* CsK2Bi2Br9 [P321]: r2SCAN shifted to the HSE06 gap+SOC theoretical onset above band gap 0.19 eV, onset of direct absorption at 10 per μm 2.59 eV, direct absorption at 589 nm 0.00 per μm, efficiency of an ideal solar cell 0.5 μm thick by direct absorption 13.8 %
* NbMn2P12 [C2/c]: r2SCAN+rVV10 density 4.28 g/cm³, energy above competing phases -12 meV/atom, cohesive energy 4.18 eV/atom
* TiNbRu3Al3 [Pmm2]: RPA@r2SCAN formation energy -0.39 eV/atom
* amorphous Si77Y23 oxide: r2SCAN+rVV10 (remark: a learned potential made the glass; this method failed its lab check; its conductivities tend to be low) Allen-Feldman thermal conductivity (600 K) 0.880 W/(m K)
* CsMnP2S7 [C2]: r2SCAN+rVV10 formation energy -0.70 eV/atom
* Bi3AsTe3(010) slab [P21/m], 10.8 Å thick film: PBEsol mean distance to the nearest neighbour 2.907 Å, distance between the film's outermost nuclei 8.628 Å, shortest distance between two atoms 2.806 Å
* MoAl2 [Cmcm]: LAK volume 15.3 Å³/atom
* LaMoO4 [I41/a]: r2SCAN+U (remark: elastically unstable) elastic constant (C16) 39.7 GPa